First-principles data

Compound	Space group	Theory	Unit cell volume [Å³]	Number of formula units Z
Ca4ZnCu5Al2	Amm2	r2SCAN	439.6	2